Simulation summary

Nb$_2$ZrRe in P2/m, No. 10 was studied in MACE-MPA-0 (machine-learned potential), where its volume of the unit cell equals 72.37 Å³ and its number of formula units Z equals 1.

Fe13O20 in P21/c was studied in r2SCAN+U, where its volume of the unit cell (Z = 2) equals 668.6 Å³.